Computed values

Formula  Space group  Theory  one-shot GW bandgap before subtracting the exciton binding energy [eV]
RbZnCl3  Cmc21  G0W0 from r²SCAN, before the exciton  7.44
monoclinic BGSe  #7  G0W0 from r²SCAN, before the exciton  3.03